First-principles data

PET-OMAD-S+D3(BJ) (machine-learned potential) run on SiBiTe₃ [R-3], 2D sheet, 3 layers thick finished: cleavage energy = 0.62 J/m2
rev-vdW-DF2 run on Nb₇S₁₂ [C2/m], 2D sheet, 2 layers thick finished: cleavage energy = 0.43 J/m2
r²SCAN+D4 run on CdZn2Se3 [P21/m], sheet, 2 layers finished: cleavage energy = 0.30 J/m2
rVV10 run on Mo₂ReS₅Te [Cm], 2D sheet, 2 layers thick finished: cleavage energy = 0.49 J/m2
rVV10 run on HfTi₂Te₆ [P-31m], 2D sheet, 4 layers thick finished: cleavage energy = 0.50 J/m2
r²SCAN+D3(BJ) run on Zr2TaSe6 [C2/m], sheet, 2 layers finished: cleavage energy = 0.38 J/m2
rVV10 run on VSe₂H [R3m], 2D sheet, 2 layers thick finished: cleavage energy = 0.47 J/m2
optB88-vdW run on PdSnSe₃ [P2₁/m], 2D sheet, 1L nanosheet finished: cleavage energy = 0.40 J/m2